Computed values

crystal  functional  valence-band edge of Al0.5Ga0.5As above that of GaAs [eV]  conduction-band edge of Al0.5Ga0.5As above that of GaAs [eV]
junction between the Al0.5Ga0.5As layer and the underlying (001)-oriented GaAs  hybrid DFT (HSE06)  -0.25  0.24